crystal & space group & case & theory & remark & result \\
\hline
CsLa(SO4)2 (10-2) & P21/c, monoclinic & terminated by 2 O over O, from the bulk band edges & HSE & - & E_vac − E_VBM 8.8 eV \\
MnGe3Br8 & R-3m, rhombohedral & - & r2SCAN+U+rVV10 & - & net magnetization 0.0 μ_B/atom \\
K3SbS4 & Cmc21 & at 300 K & r2SCAN+rVV10 & - & a-axis lattice thermal conductivity 0.38 W/(m·K); lattice thermal conductivity along the b axis 0.43 W/(m·K); lattice thermal conductivity along [001] 0.47 W/(m·K) \\
V5Ru4Rh & P4/mmm, tetragonal & - & r²SCAN & - & absorptive part ε2 of the interband dielectric function averaged from 800 to 2500 nm 38 \\
BaSb3 & C2/m, monoclinic & - & r2SCAN+rVV10 & - & pressure coefficient of the highest-frequency mode 3.4 cm-1/GPa; −d ln ω_max/d ln V 0.70; lowest Grüneisen parameter among modes from 50 cm-1 upward -0.2; K0 33 GPa \\
Cu16Zn7TiSn8Se24S8 & P1, triclinic & - & HSE & - & calculated VBM–CBM gap 0.4 eV \\
BaCa(CO3)2 & P321 & La on Ca's site & HSE & - & transition level ε(+/-) measured from the VBM 4.27 eV; transition level ε(+/-) measured down from the CBM 1.83 eV \\
ordered Hf0.5Zr0.5O2 & P21/m, monoclinic & - & GGA-PBEsol & - & ⟨d⟩ from the Zr site to its 5 NNs 2.035 Å \\
Mg4Mn5Te3O18 & C2/c, monoclinic & - & r2SCAN+U & - & separation of the two highest valence bands in the VBM spin channel 0.00 eV \\
C8H20AuClN4O2 & C2/c & - & HSE & - & calculated direct band gap 4.89 eV; calculated energy gap including spin-orbit interaction 4.76 eV; calculated Eg^dir (with SOC) 4.81 eV \\
Rb3Cu2CoF9 & Cm, monoclinic & - & r2SCAN+U & - & magnetic moment on the cobalt atom 2.59 μB \\
CaMgGa & P-62m, hexagonal & - & r²SCAN & - & electrical resistivity along the a axis at 300 K 39 μΩ-cm; ρ (I ∥ c) at 300 K 17 μΩ-cm \\
La3CuSiSe7 & P63 & Se vacancy, site 6c at 0.11 0.58 0.73 & HSE & further charges may be stable & transition level ε(2+/0) measured from the VBM 0.94 eV; transition level ε(2+/0) measured down from the CBM 1.34 eV \\
Ti2Co3Ga2 & R-3m, rhombohedral & - & r²SCAN & - & partial DOS of Ti 3d states at EF per eV and Ti atom 0.30; partial DOS of Co 3d states at EF per eV and Co atom 0.29; partial DOS of Ga 4s states at EF per eV and Ga atom 0.019; partial DOS of Ga 4p states at EF per eV and Ga atom 0.15 \\
La2FeGa2Ge4 & I4/mmm, tetragonal & - & r²SCAN & - & maximum spin moment within an atomic sphere 2.83 μB \\
ZnSc6Se5 & C2/m, monoclinic & - & r²SCAN & - & free-carrier plasma frequency 3.34 eV; Fermi velocity vF (rms) 4.91 ×10⁵ m/s; interconnect figure of merit ρλ 22.0 ×10⁻¹⁶ Ω m²; ωp,min 3.18 eV; largest principal plasma frequency 3.42 eV; resistivity scaling figure of merit ρλ for the best axis 20.7 ×10⁻¹⁶ Ω m² \\
InAm2NbO7 & Imma & - & r²SCAN & - & shortest Nb–O distance 1.98 Å; shortest In–O distance 2.14 Å; shortest Am–O distance 2.25 Å \\
In2Al2N3P & Cm, monoclinic & - & PET-MAD-S 1.6 (machine-learned potential) & - & formation energy -0.6 eV atom⁻¹ \\
Cu3MgCr4O12 & Im-3, cubic & - & r2SCAN+U & - & formation energy -1.8 eV atom⁻¹ \\
Sr2PdHfO6 & Fm-3m, cubic & - & r²SCAN & - & B/G ratio 1.74; compressional wave velocity 6.60 km s⁻¹; transverse wave speed cT 3.76 km s⁻¹; mean acoustic wave velocity 4.18 km s⁻¹; θ_Debye 531 K; minimum lattice thermal conductivity 1.4 W/(m·K) \\
Rb2SrThS4 & P2/m, monoclinic & antisite strontium on the thorium sublattice (Sr_Th), in the growth that favours it most & r2SCAN+rVV10 with HSE06 band edges & further charges may be stable & formation energy in the 0 charge state with the Fermi level at the valence band maximum 2.00 eV; formation energy in the -1 charge state with the Fermi level at the valence band maximum 2.25 eV; formation energy in the -2 charge state with the Fermi level at the valence band maximum 3.52 eV \\
Ru3Ir2 & P-6m2, hexagonal & manganese dopant on an iridium site (Mn_Ir) (site 2 of 2), 25% Mn & r2SCAN+SOC & - & average DOS within approximately ±0.4 eV of the Fermi level 0.882 states/eV per atom \\
Ca2MnSbO6 & P-1, triclinic & at 300 K & r2SCAN+U & - & cutoff frequency for 50% of the phonon heat transport 78 1/cm; cutoff frequency for 90% of the phonon heat transport 228 1/cm \\
Ca3NF3 & Pm-3m & - & PET-MAD-S 1.6 (machine-learned potential) & - & lowest optical phonon frequency at Γ (imaginary shown as negative) 144.9 1/cm; lattice thermal conductivity at 300 K, averaged over x, y and z 13.49 W/(m·K); lattice thermal conductivity (κxx + κyy + κzz)/3 at 300 K with one isotope per element 13.61 W/(m·K) \\